Simulation summary

r2SCAN meta-GGA predicts that Ce1 P2 Pd2 (I4/mmm, No. 139) has a mean Bader basin volume (Ce) of 19.2 Å³, a mean Bader basin volume (Pd) of 16.6 Å³ and a mean Bader basin volume (P) of 16.7 Å³.
r²SCAN+U predicts that O5 Ru2 (C2/c, No. 15) has a bulk modulus of 166 GPa.
DFT-LDA gives a neutral Bi_{Zr} center (4-fold site) in Bi2 Sn1 Zr6 (P31m, No. 157) (27-site supercell, all Δμ = 0 relative to the elemental phases) (remark: doubtful: it includes the strain energy of another functional's geometry) a formation energy of 1.89 eV.
r2SCAN meta-GGA predicts that Al2 Ga4 Sr1 (Immm, No. 71) has an absorption of a small sphere in water (400 to 700 nm) of 9.7 μm²/μm³ and an absorption of a small sphere in water (700 to 1350 nm) of 3.5 μm²/μm³.
r2SCAN meta-GGA gives Ag2 Ba1 Ga1 Mg1 (Imm2, No. 44) a calculated band gap of 0.00 eV.
r²SCAN+rVV10 gives magnesium selenide (MgSe) (P42/mnm, No. 136) (sheared by +2.25% between the [001] and [110] axes) a calculated band gap of 3.24 eV. Measurements on unstrained MgSe (zinc blende, F-43m) find a band gap of 4.05 eV (300 K).
r2SCAN meta-GGA gives the (10-1) surface of Ho2Mo2C3 (C2/m) a work function of 4.24 eV.
r2SCAN meta-GGA predicts that Al8 Y3 Zn3 (Immm, No. 71) has a permittivity at 633 nm (ε1) of 0.60 and a permittivity at 633 nm (ε2) of 31.